First-principles data

With r2SCAN meta-GGA, we obtain for hexagonal Pt₃Lu₅ in P6₃/mcm a volume of the unit cell (Z = 2) of 352.8 Å³.

Calculations on Ge3Si3N8 in Pm with DFT (PBE) yield a unit cell volume of 163.8 Å³ and a number of formula units Z of 1.